[r²SCAN] RhIrZnSi (space group F-43m): ħω_p (intraband, unscreened) = 5.13 eV, ħω of the lowest plasmon = 20.26 eV, solar absorptance of an opaque sample = 47 %, T_lum (film thickness 10 nm) = 28 %, average interband ε₂ between 800 and 2500 nm = 21
[r²SCAN] HfAuGa₂ (space group P4/mmm): imaginary dielectric function ε2 (interband only) at 0.5 eV = 33, imaginary dielectric function ε2 (interband only) at 0.75 eV = 32, imaginary dielectric function ε2 (interband only) at 1 eV = 25, imaginary dielectric function ε2 (interband only) at 1.25 eV = 22, imaginary dielectric function ε2 (interband only) at 1.5 eV = 24, imaginary dielectric function ε2 (interband only) at 2 eV = 22
[r²SCAN] Ti6RuSb2 (space group P-62m): max. atomic-sphere spin moment ms = 0.35 μ_B
[r²SCAN] BaFe2C2 (space group I4/mmm): number of 5p electrons per barium atom in filled states = 5.9, barycentre of the filled part of the Ba 5p band referenced to the Fermi energy = -14.06 eV, number of 3d electrons per iron atom in filled states = 6.8, barycentre of the filled part of the Fe 3d band referenced to the Fermi energy = -2.71 eV, number of 2p electrons per carbon atom in filled states = 3.5, barycentre of the filled part of the C 2p band referenced to the Fermi energy = -4.20 eV